ordered Sn0.25Ge0.75 [P-4m2, no. 115] | r2SCAN | one-dimensional r.m.s. amplitude of vibration of tin atoms at 298 K 0.094 Å | one-dimensional r.m.s. amplitude of vibration of germanium atoms at 298 K 0.093 Å
Ba6CmO8 [Fm-3m, no. 225] | r2SCAN | calculated band gap 0.2 eV
CsBaCuBr4 [P21/m, no. 11] | r2SCAN+rVV10 | calculated band gap 3.0 eV
Ce2Ni5Zn2 [R-3m, no. 166] | r2SCAN | unscreened plasma energy of the conduction electrons 2.14 eV | minimum unscreened plasma energy over polarizations 1.97 eV | lowest plasmon frequency 13.40 eV | plasmonic figure of merit −ε′/ε″ at 633 nm 0.26 | solar energy absorption of an opaque layer 36 % | VLT (10 nm film) 19 %